With r2SCAN+rVV10, we obtain for 1L TiS3 supported on W(110) (remark: the sheet didn't stay whole) a unrelaxed work of separation of 5.80 J/m², a spacing of 1.87 Å, a work function of the contact of 4.98 eV and a change of vacuum level on adding the sheet of -0.148 eV.
With r2SCAN+rVV10, we obtain for 1L SnSe supported on Bi(0001) a unrelaxed work of separation of 0.384 J/m², a spacing of 3.155 Å, a work function of the contact of 4.057 eV and a change of vacuum level on adding the sheet of 0.070 eV.
Calculations on 1L InSe supported on NiTe2 with r2SCAN+rVV10 yield a unrelaxed work of separation of 0.250 J/m², a spacing of 3.46 Å, a work function of the contact of 4.65 eV and a change of vacuum level on adding the sheet of -0.0488 eV.
With r2SCAN+rVV10, we obtain for 1L GaTe supported on VTe2 a unrelaxed work of separation of 0.230 J/m², a spacing of 3.84 Å, a work function of the contact of 4.825 eV and a change of vacuum level on adding the sheet of -0.102 eV.
Calculations on 1L ZrNCl supported on Ca2N with r2SCAN+rVV10 (remark: the sheet didn't stay whole) yield a unrelaxed work of separation of 2.34 J/m², a spacing of 2.17 Å, a work function of the contact of 3.59 eV and a change of vacuum level on adding the sheet of 0.638 eV.
Calculations on 1L HfS2 supported on Al(110) with r2SCAN+rVV10 yield a unrelaxed work of separation of 0.737 J/m², a spacing of 2.392 Å, a work function of the contact of 4.123 eV and a change of vacuum level on adding the sheet of 0.919 eV.
With r2SCAN+rVV10, we obtain for monolayer SnSe on RuO2(110) (remark: the sheet didn't stay whole) a unrelaxed work of separation of 1.49 J/m², a spacing of 1.77 Å, a work function of the contact of 5.45 eV and a change of vacuum level on adding the sheet of -0.850 eV.
Calculations on 1L MoSi2N4 supported on MoSi2(110) with r2SCAN+rVV10 yield a unrelaxed work of separation of 0.398 J/m², a spacing of 3.468 Å, a work function of the contact of 4.160 eV and a change of vacuum level on adding the sheet of -0.458 eV.
Calculations on 1L Bi2Te3 supported on PtTe2 with r2SCAN+rVV10 yield a unrelaxed work of separation of 0.265 J/m², a spacing of 3.48 Å, a work function of the contact of 4.43 eV and a change of vacuum level on adding the sheet of 0.0143 eV.
With r2SCAN+rVV10, we obtain for 1L h-BN supported on Bi(0001) a unrelaxed work of separation of 0.224 J/m², a spacing of 3.62 Å, a work function of the contact of 4.073 eV and a change of vacuum level on adding the sheet of -0.250 eV.
With r2SCAN+rVV10, we obtain for 1L Bi2Se3 supported on RhTe2 a unrelaxed work of separation of 0.319 J/m², a spacing of 3.15 Å and a work function of the contact of 5.19 eV.
Calculations on 1L GeSe supported on Cu(110) with r2SCAN+rVV10 (remark: the sheet didn't stay whole) yield a unrelaxed work of separation of 1.901 J/m², a spacing of 2.013 Å and a work function of the contact of 4.496 eV.
With r2SCAN+rVV10, we obtain for 1L SnS supported on Co(0001) (remark: the sheet didn't stay whole) a unrelaxed work of separation of 2.609 J/m², a spacing of 2.252 Å, a work function of the contact of 5.065 eV and a change of vacuum level on adding the sheet of -0.813 eV.
With r2SCAN+rVV10, we obtain for 1L MoS2 supported on Tl(10-10) a unrelaxed work of separation of 0.457 J/m², a spacing of 2.91 Å, a work function of the contact of 3.66 eV and a change of vacuum level on adding the sheet of 0.832 eV.
With r2SCAN+rVV10, we obtain for 1L TiS3 supported on Sb(01-12) a unrelaxed work of separation of 0.370 J/m², a spacing of 3.398 Å, a work function of the contact of 4.341 eV and a change of vacuum level on adding the sheet of 0.668 eV.
With r2SCAN+rVV10, we obtain for 1L SnS supported on Cu(100) a unrelaxed work of separation of 1.095 J/m², a spacing of 2.405 Å, a work function of the contact of 4.614 eV and a change of vacuum level on adding the sheet of -0.667 eV.
Calculations on 1L α-In2Se3 (octahedral In down) supported on Pb(111) with r2SCAN+rVV10 yield a unrelaxed work of separation of 0.550 J/m², a spacing of 3.04 Å and a work function of the contact of 3.86 eV.
Calculations on 1L HfS2 supported on Sb(01-12) with r2SCAN+rVV10 yield a unrelaxed work of separation of 0.356 J/m² and a work function of the contact of 4.309 eV.
Calculations on 1L HfSe2 supported on Ta(110) with r2SCAN+rVV10 (remark: the sheet didn't stay whole) yield a unrelaxed work of separation of 2.526 J/m², a spacing of 2.182 Å, a work function of the contact of 4.963 eV and a change of vacuum level on adding the sheet of -0.370 eV.
Calculations on 1L PdS2 supported on RuO2(110) with r2SCAN+rVV10 yield a unrelaxed work of separation of 0.537 J/m², a spacing of 2.014 Å, a work function of the contact of 5.474 eV and a change of vacuum level on adding the sheet of -0.250 eV.
With r2SCAN+rVV10, we obtain for monolayer SnSe on Sc(0001) (remark: the sheet didn't stay whole) a unrelaxed work of separation of 4.264 J/m², a work function of the contact of 3.734 eV and a change of vacuum level on adding the sheet of 0.873 eV.
Calculations on monolayer InSe on VN(100) with r2SCAN+rVV10 yield a unrelaxed work of separation of 0.423 J/m², a spacing of 3.11 Å, a work function of the contact of 3.80 eV and a change of vacuum level on adding the sheet of 0.356 eV.
With r2SCAN+rVV10, we obtain for 1L WSi2N4 supported on AuIn2(111) a unrelaxed work of separation of 0.293 J/m², a spacing of 3.33 Å, a work function of the contact of 4.12 eV and a change of vacuum level on adding the sheet of -0.405 eV.
Calculations on 1L WSe2 supported on Hf(0001) with r2SCAN+rVV10 yield a unrelaxed work of separation of 1.32 J/m², a spacing of 2.52 Å, a work function of the contact of 4.58 eV and a change of vacuum level on adding the sheet of -0.369 eV.
Calculations on 1L ZrNCl supported on TiS2 with r2SCAN+rVV10 yield a unrelaxed work of separation of 0.224 J/m², a spacing of 3.30 Å, a work function of the contact of 6.05 eV and a change of vacuum level on adding the sheet of -0.123 eV.
With r2SCAN+rVV10, we obtain for 1L TiS3 supported on 1T-TaSe2 a unrelaxed work of separation of 0.304 J/m², a spacing of 3.33 Å, a work function of the contact of 4.83 eV and a change of vacuum level on adding the sheet of 0.301 eV.
Calculations on monolayer WS2 on WSi2(110) with r2SCAN+rVV10 yield a unrelaxed work of separation of 0.618 J/m², a spacing of 2.859 Å, a work function of the contact of 4.336 eV and a change of vacuum level on adding the sheet of 0.028 eV.
With r2SCAN+rVV10, we obtain for 1L α-In2Se3 (tetrahedral In down) supported on VS2 a unrelaxed work of separation of 0.260 J/m², a spacing of 3.33 Å, a work function of the contact of 5.68 eV and a change of vacuum level on adding the sheet of 0.941 eV.
Calculations on 1L WSe2 supported on RuAl(110) with r2SCAN+rVV10 yield a unrelaxed work of separation of 1.16 J/m², a spacing of 2.57 Å, a work function of the contact of 4.85 eV and a change of vacuum level on adding the sheet of -0.545 eV.
Calculations on 1L InSe supported on Cr(100) with r2SCAN+rVV10 (remark: the sheet didn't stay whole) yield a unrelaxed work of separation of 4.98 J/m², a work function of the contact of 4.16 eV and a change of vacuum level on adding the sheet of 1.19 eV.
With r2SCAN+rVV10, we obtain for 1L SnS supported on NiTe2 a unrelaxed work of separation of 0.407 J/m², a spacing of 3.165 Å, a work function of the contact of 4.663 eV and a change of vacuum level on adding the sheet of -0.344 eV.
With r2SCAN+rVV10, we obtain for 1L PtSe2 supported on IrO2(110) a unrelaxed work of separation of 1.08 J/m², a spacing of 1.61 Å, a work function of the contact of 6.05 eV and a change of vacuum level on adding the sheet of -1.19 eV.